DFT results

With r2SCAN meta-GGA, we obtain for GeBi₂S₂Te₂ (space group I4̄m2) a volume of the unit cell of 418.6 Å³ and a number of atoms in the cell of 14. Calculations on HfIr₅Sn₄ (space group P4/mmm) with r2SCAN meta-GGA yield a volume of the unit cell of 172.9 Å³ and a number of atoms in the cell of 10. Calculations on ZrSi₂O₆ (space group C222) with SevenNet-l3i5 (machine-learned potential) yield a volume of the unit cell (Z = 2) of 316.4 Å³ and a volume per atom of 17.58 Å³. Calculations on In₂Al₃PSb₄ (space group R3m) with GGA-PBE yield a cell volume (hexagonal axes) of 916.3 Å³ and a number of atoms in the cell of 30. Calculations on Mo₂PtRh (space group Cmmm) with DFT-LDA yield a cell volume (Z = 2) of 114.9 Å³. With MACE-MPA-0 (machine-learned potential), we obtain for Hf₂TaNbC₄ (space group Pmm2) a cell volume V of 94.86 Å³ and a number of formula units Z of 1. With GGA-PBEsol, we obtain for Ti₂NbMoN₄ (space group P6̄m2) a unit cell volume of 79.13 Å³, a number of atoms in the cell of 8 and a volume per atom of 9.892 Å³. Calculations on Ag₂Au₂GeSb₃ (space group P4/mmm) with GGA-PBEsol yield a unit-cell volume (8 atoms) of 175.3 Å³.